Simulation summary

When CrTi$_2$(PO$_4$)$_3$ (space group No. 15) is calculated with r²SCAN+U, the volume of the conventional unit cell is 893.5 Å³ and the number of formula units Z is 4.
We ran BEEF-vdW on Ta8Co3NiAl12 (space group R-3m) and found that its conventional cell volume (hexagonal axes) is 1068 Å³, its number of atoms in the cell is 72 and its volume per atom is 14.83 Å³.
When ordered Cd$_{0.5}$Zn$_{0.5}$F$_2$ (space group No. 65) is calculated with PET-MAD-S 1.6 (machine-learned potential), the unit cell volume is 160.0 Å³, the number of atoms in the cell is 12 and the volume per atom is 13.33 Å³.
When PbGe$_9$ (space group No. 119) is calculated with GFN1-xTB (tight binding), the conventional cell volume (20 atoms) is 516.2 Å³ and the volume per atom is 25.81 Å³.
We ran PET-OMAD-S (machine-learned potential) on PtPd$_2$Au (space group No. 166) and found that its volume of the conventional unit cell (hexagonal axes, 12 atoms) is 182.5 Å³ and its volume per atom is 15.21 Å³.
When Hf$_3$TiTa$_4$Cr$_4$ (space group No. 10) is calculated with GGA-PBEsol, the volume of the conventional unit cell is 194.9 Å³ and the number of formula units Z is 1.
We ran GGA-PBEsol on In$_2$Ga$_2$Al$_3$Sb$_7$ (space group No. 160) and found that its unit cell volume (hexagonal axes) is 1285 Å³ and its number of formula units Z is 3.
When Sr$_2$ZnN$_2$ (space group No. 139) is calculated with GGA-PBEsol, the volume of the conventional unit cell (Z = 2) is 186.1 Å³.
When PdNiCuSn (space group No. 119) is calculated with rev-vdW-DF2, the volume of the unit cell is 115.0 Å³ and the number of atoms in the cell is 8.
We ran PBEsol+D3(BJ) on Ga$_2$S$_2$Se (space group No. 9) and found that its unit-cell volume is 427.5 Å³ and its number of formula units Z is 4.
When Ti3VMn4 (space group P4/mmm) is calculated with r²SCAN, the cell volume V (8 atoms) is 101.0 Å³.
When NaLiCa$_4$Sb$_2$O$_2$ (space group No. 25) is calculated with r²SCAN+rVV10, the conventional cell volume is 217.4 Å³, the number of formula units Z is 1 and the volume per atom is 21.74 Å³.
When LuBiPo3 (space group R3m) is calculated with HSE06+D3, the unit cell volume (hexagonal axes, Z = 3) is 503.6 Å³.
When BaPdZn$_2$ (space group No. 166) is calculated with MACE-MPA-0 (machine-learned potential), the conventional cell volume (hexagonal axes) is 301.5 Å³, the number of formula units Z is 3 and the volume per atom is 25.13 Å³.
We ran r²SCAN on Sr$_4$Ag$_2$Cu$_2$BiAs$_3$ (space group No. 44) and found that its cell volume is 604.8 Å³ and its number of atoms in the cell is 24.
We ran r²SCAN on Na$_2$ZrTeO$_6$ (space group No. 14) and found that its unit-cell volume is 237.0 Å³ and its number of formula units Z is 2.